First-principles data

[r2SCAN meta-GGA] hexagonal Co2Tb2I in P6_3/mmc, #194: μ_Tb (excl. 4f moments) = -0.08 μ_B, μ_Co (excl. 4f moments) = 1.66 μ_B
[r2SCAN meta-GGA] rhombohedral Ni9Mg2Pr in R-3m, #166: μ_Pr (excl. 4f moments) = -0.05 μ_B